Simulation summary

Compound & Symmetry & System & measured & Method & Remark & Result \\
\hline
Pb3SrS4 & #166 & -0.5% strain applied along the [1-100] axis & - & GGA-PBEsol & - & volume 26 Å³/atom \\
cubic hafnium(IV) nitride & - & native Hf interstitial, host decomposition products as atomic reservoirs & - & r2SCAN with HSE06 band edges & further charges may be stable & formation energy with Fermi level at valence band top (charge +4) 10.60 eV; formation energy with Fermi level at valence band top (charge +3) 11.80 eV; formation energy with Fermi level at valence band top (charge +2) 12.37 eV; formation energy with Fermi level at valence band top (charge +1) 14.17 eV; formation energy with Fermi level at valence band top (charge 0) 16.07 eV; formation energy with Fermi level at valence band top (charge -1) 17.89 eV \\
orthorhombic barium chloride & #62 & - & refractive index = 1.736 (α) & r2SCAN+rVV10 shifted to the HSE06 gap & - & refractive index at 589 nm (along a) 1.80; refractive index at 589 nm (along b) 1.80; refractive index at 589 nm (along c) 1.81 \\
GaAlSb2 & I-42d & Ga vacancy, in the growth that favours it most & - & r2SCAN+rVV10 with HSE06 band edges & further charges may be stable & formation energy with Fermi level in mid gap 1.78 eV \\
AlAu6Sr & #166 & - & - & r²SCAN & - & mean Bader basin volume (Sr) 19.5 Å³; mean Bader basin volume (Au) 24.8 Å³; mean Bader basin volume (Al) 6.5 Å³ \\
Ag2Co2US6 & C2/m & - & - & r²SCAN & - & net moment 0.2 μB/atom \\
InCsH4 & #216 & - & - & GGA-PBEsol & - & lowest optical phonon at the zone centre (negative if imaginary) 63.35 cm⁻¹; mean electronic relative permittivity 2.961; long-wavelength refractive index (mean over directions) 1.721; birefringence (extraordinary less ordinary index) 0.000 \\
K2AuP & Cmcm & S on P's site, in the growth that favours it most & - & r2SCAN+rVV10 with HSE06 band edges & - & formation energy with Fermi level in mid gap 0.84 eV \\
Ru3W5 & #65 & - & - & HSE & - & lowest optical phonon at the zone centre (negative if imaginary) 102.8 cm⁻¹ \\
Al5Ni2TaTi2(100) surface & #127 & slab thickness = 12.9 Å & - & r²SCAN & - & mean distance to the nearest neighbour 2.472 Å; distance between the film's outermost nuclei 12.20 Å; shortest distance between two atoms 2.281 Å \\
GaInO3 II & - & Si on the Ga site & - & r2SCAN with HSE06 band edges & - & transition level above valence band (+1/0) 3.25 eV; transition level below conduction band (+1/0) 0.02 eV \\
TiMnAs & P-62m & - & - & r2SCAN+SOC & - & orbital moments (spins along c, Ti) -0.005 μB; orbital moments (spins along [210], Ti) -0.004 μB \\
Bi2Sb2STe5 & P2/m & - & - & PET-MAD-S 1.6+D3(BJ) (machine-learned potential) & - & lowest optical phonon at the zone centre (negative if imaginary) -26.76 cm⁻¹ \\
BaMg2Sb2(0001) deposited on Cs2ZrCl6(111) & - & - & - & r2SCAN+rVV10 with HSE06 band edges & - & valence offset (film less substrate) 4.42 eV; conduction offset (film less substrate) 0.666 eV \\
Mn2Ra3O8 & #166 & - & - & HSE & - & calculated band gap 3.5 eV \\
Cu2AgTlF8 & #97 & - & - & r2SCAN+U & - & nearest neighbours (Cu–F) 1.90 Å; nearest neighbours (Tl–F) 2.27 Å; nearest neighbours (Ag–F) 2.48 Å \\
Ti3GaN2(10-12) surface & #194 & - & - & r²SCAN & - & work function 4.1 eV \\
TaScSbO6 & #102 & - & - & r²SCAN & - & states at Fermi level with spin-orbit coupling 0.16 per eV per atom \\
SnCu14Ni & #38 & - & - & r²SCAN & - & volume 12 Å³/atom \\
TiRhBi & F-43m & holes & - & r2SCAN+SOC & The undoped crystal's own electrons and holes change the coefficient by 10 μV/K or more up to 10¹⁹ per cm³ at 900 K, and the second set's often at heavier doping and lower temperature too. Those values hang on the gap, and on giving electrons and holes the same relaxation time & Seebeck coefficient at 300 K (doping 1e+18 per cm³) 581 μV/K; Seebeck coefficient at 300 K (doping 1e+19 per cm³) 384 μV/K; Seebeck coefficient at 300 K (doping 1e+20 per cm³) 198 μV/K; Seebeck coefficient at 300 K (doping 1e+21 per cm³) 70 μV/K \\
VHI4 & C2/c & - & - & r2SCAN+U+rVV10 & - & field gradient Vzz (V) -8.38 ×10²¹ V/m²; field gradient's asymmetry (V) 0.04; quadrupole coupling size (V) 10.5 MHz; highest NQR line (V) 2.26 MHz; field gradient Vzz (H) 0.42 ×10²¹ V/m²; field gradient's asymmetry (H) 0.03 \\
In3Zn3Ag3TiZr2 & #35 & - & - & GGA-PBEsol & - & mean distance from Zr to its 12 nearest neighbours 2.993 Å \\
BeZnSe2 & I-42d & - & - & DD-r2SCANH & - & calculated band gap 4.0 eV \\
melt-quenched amorphous Sn0.79Al0.21O1.895 & - & - & - & r2SCAN+rVV10 & a learned potential made the glass; this method failed its lab check; its conductivities tend to be low & Allen-Feldman thermal conductivity at 300 K 0.817 W/(m K); thermal diffusivity at 300 K 0.336 mm²/s \\
CdTe(100) on top of LaSF(001) & - & - & - & r2SCAN+rVV10 & - & work of separation 0.360 J/m²; shortest distance across 2.67 Å; interface dipole 0.227 eV \\
Ni4InO8 & R-3m & double counting: following, bands: r2scan, kelvin: 600 & - & r2SCAN+DMFT at 600 K & with mostly assumed scattering & paramagnet's power factor at 600 K by DMFT 5.3 μW/(cm K²); paramagnet's electronic thermal conductivity at 600 K by DMFT 2.6 W/(m K) \\
ZrHfO & #14 & - & - & r²SCAN & - & volume 16 Å³/atom \\
Ca2(PO4)Cl & Pbcm & holes & - & HSE06+SOC & - & Seebeck coefficient at 300 K (doping 1e+18 per cm³) 696 μV/K; Seebeck coefficient at 300 K (doping 1e+19 per cm³) 497 μV/K; Seebeck coefficient at 300 K (doping 1e+20 per cm³) 300 μV/K; Seebeck coefficient at 300 K (doping 1e+21 per cm³) 110 μV/K \\
CoCaS2O8 & #12 & - & - & r²SCAN & - & largest spin moment on one atom 2.655 μB \\
Al3AgTi2 & #65 & under biaxial strain of -0.75% in the (010) plane & - & PET-OMat-S (machine-learned potential) & - & lowest optical phonon at the zone centre (negative if imaginary) 103.3 cm⁻¹ \\
Rh9Er2B6 & #191 & - & - & r²SCAN & - & shear modulus 110 GPa; Young's modulus 283 GPa \\
amorphous As37Ge28Se35 & - & - & - & r2SCAN with HSE06's shift & a learned potential made the glass; this method failed a lab check: Tauc gap, between like materials & calculated Tauc gap 1.009 eV \\